Calculated properties

CrNpCl6 in C2/m by r2SCAN+U+rVV10 => magnitude of m_s(Cr) with SOC 2.91 Bohr magnetons, magnitude of m_s(Np) with SOC 3.39 Bohr magnetons, total spin moment M_spin with spin–orbit coupling (SOC) 6.88 μB per formula unit
SrCrCmZrO₆ in R3m by r2SCAN+U => magnitude of m_s(Cr) with SOC 2.36 Bohr magnetons, Cm-site μ_spin magnitude (incl. SO coupling) 6.26 Bohr magnetons
Cs₂Na₂PuS₄ in C2/m by r2SCAN+rVV10 => magnitude of m_s(Pu) with SOC 3.85 Bohr magnetons
RaCrS₂ in P4/nmm by r2SCAN+rVV10 => magnitude of m_s(Cr) with SOC 3.33 Bohr magnetons
Sc6HfIn5 in Immm by r2SCAN => magnitude of m_s(Sc) with SOC 0.23 Bohr magnetons, magnitude of m_s(Hf) with SOC 0.44 Bohr magnetons, total spin moment M_spin with spin–orbit coupling (SOC) 2.56 μB per formula unit
TiZnSb in P4/nmm by r2SCAN => magnitude of m_s(Ti) with SOC 0.24 Bohr magnetons, total spin moment M_spin with spin–orbit coupling (SOC) 0.30 μB per formula unit
YScSbTe in R3m by r2SCAN+rVV10 => magnitude of m_s(Y) with SOC 0.17 Bohr magnetons, total spin moment M_spin with spin–orbit coupling (SOC) 0.57 μB per formula unit
Rb₂MnU₂Se₆ in C2/m by r2SCAN+rVV10 => magnitude of m_s(Mn) with SOC 4.45 Bohr magnetons, magnitude of m_s(U) with SOC 1.92 Bohr magnetons, total spin moment M_spin with spin–orbit coupling (SOC) 8.77 μB per formula unit
Ra₂GdUO₆ in Fm-3m by r2SCAN+U => magnitude of m_s(Gd) with SOC 6.81 Bohr magnetons, magnitude of m_s(U) with SOC 0.84 Bohr magnetons
Cs₂PdNp₃O₁₂ in R-3m by r2SCAN+U => magnitude of m_s(Np) with SOC 0.95 Bohr magnetons, total spin moment M_spin with spin–orbit coupling (SOC) 0.95 μB per formula unit
Fr3Cu2Cl8 in C2/m by r2SCAN+rVV10 => magnitude of m_s(Cu) with SOC 0.69 Bohr magnetons, magnitude of m_s(Cl) with SOC 0.13 Bohr magnetons
K₂SrPuO₄ in P2/m by r2SCAN => magnitude of m_s(Pu) with SOC 3.36 Bohr magnetons